DFT-PBEsol predicts that CsHgN₃O₆ (space group R3, no. 146) has a unit-cell volume (hexagonal axes) of 509.8 Å³ and a number of atoms in the cell of 33.